Simulation summary

| crystal | space group | system | method | remark | result |
|---|---|---|---|---|---|
| Pb3Mg2Se5 | R-3m | - | MACE-MPA-0 (machine-learned potential) | - | lowest optical-branch frequency at the BZ center (negative for an imaginary mode) 34.22 cm-1 |
| SnCdSeTe | P63mc | - | rVV10 | - | harmonic average of the effective mass of holes over crystal directions 0.294 m0; Hill shear modulus 8.06 GPa; VRH Young's modulus 21.62 GPa; single-crystal elastic constant C11 43.08 GPa; single-crystal elastic constant C12 17.49 GPa |
| Na2PdH6 | Fm-3m | (111) surface, 4.2 Å film | HSE06 | - | theoretical minimum direct band gap 4.946 eV |
| C15H10F5NO | Cc | - | r²SCAN+rVV10 | - | energy above the convex hull 331 meV atom⁻¹; cohesion energy 5.12 eV per atom; theoretical density 1.64 g/cm3 |
| Ga2SiTe | I-42d | (110) surface | r²SCAN+rVV10 | - | VBM depth below vacuum (semi-local functional) 4.92 eV; semilocal electron affinity χ = E_vac − EC 3.88 eV |
| CsNaTe | P4/nmm | V_Na | r²SCAN+rVV10 with HSE06 band edges | further charges may be stable | zero-phonon energy for electron capture at a centre of charge 0 2.13 eV; relaxation energy E_rel (electron capture, initial charge 0) 0.36 eV; mean energy of the phonons coupled to electron capture by a center of charge 0 15 meV; lower limit of the Huang-Rhys parameter for electron capture at q = 0 24.6; classical barrier for nonradiative electron capture in the 0 charge state 2.17 eV; Eem (radiative e⁻ capture, initial charge 0) 1.77 eV |
| Ca3Ga2As4 | Pnnm | (100) surface plane, terminated by a half-occupied layer of Ca, with Ga beneath | r²SCAN | - | specific surface energy 0.6 J m⁻² |
| Hf4Sb3 | I-43d | - | r²SCAN | - | elastic shear modulus 62.0 GPa; Young's modulus 158 GPa; ν 0.27; theoretical density 11.5 g/cm3; incompressibility K 115 GPa; universal anisotropic index 0.32 |
| CsKOsO4 | I-4 | lattice parameters set to CsRbOsO4 values | r²SCAN | - | lowest optical-branch frequency at the BZ center (negative for an imaginary mode) 56.72 cm-1; average electronic part of the relative permittivity 2.314; directionally averaged long-wavelength refractive index 1.521 |
| Fe3Sn2Ge3 | P-1 | - | PBEsol+DMFT at 600 K with a fixed double counting, paramagnetic | - | energy gap from paramagnetic DMFT 0.0 eV; DMFT mass enhancement 3.29; DMFT Sommerfeld coefficient per mole of formula units 118.4 mJ/(mol K²); highest DMFT-calculated instantaneous local moment along the quantization axis 2.18 Bohr magnetons; largest long-lived local moment along one axis in paramagnetic DMFT 1.53 Bohr magnetons |
| SnO2 (101) (rutile structure) with an Al (111) overlayer | - | - | r²SCAN+rVV10 with HSE06 band edges | - | n-type Schottky barrier height -0.37 eV |
| Ca4BiSbO | I4mm | - | r²SCAN and r²SCAN+rVV10 | - | largest linear electro-optic coefficient 2.39 pm/V; (n³r)_max 57.9 pm/V; max. EO figure of merit n³r/εr (εr parallel to the field) 2.49 pm/V |